Calculated properties

La2Ag4MgIn intermetallic [P4/mmm, no. 123] / PET-MAD-S 1.6 (machine-learned potential) / unit cell volume: 187.7 Å³ / number of atoms in the cell: 8
calcium gold arsenide CaAuAs [P63mc, no. 186] / vdW-DF2 / unit cell volume (Z = 2): 148.9 Å³